DFT results

[DFT (r2SCAN)] Au2 Cl2 Cs1 I1 (P21/m): ΔEf = -0.84 eV atom⁻¹
[r2SCAN+rVV10] Ir1 O7 Ta2 (P21/c): ΔEf = -2.47 eV atom⁻¹
[DFT (r2SCAN)] HT-TiPtGe (Pnma): ΔEf = -0.84 eV atom⁻¹
[r2SCAN+U] Al1 Fe2 O4 (P4122): ΔEf = -2.24 eV atom⁻¹
[DFT (r2SCAN)] Ag1 Nb1 Rb2 S4 (Fddd): ΔEf = -1.21 eV atom⁻¹
[r2SCAN0] Lu2 Mg1 Te4 (Fd-3m): ΔEf = -1.56 eV atom⁻¹
[DFT (r2SCAN)] Mg3 Rh2 Ru1 Sn3 (P-62m): ΔEf = -0.37 eV atom⁻¹
[DFT (r2SCAN)] Ba1 La1 Si2 Zn2 (P-3m1): ΔEf = -0.60 eV atom⁻¹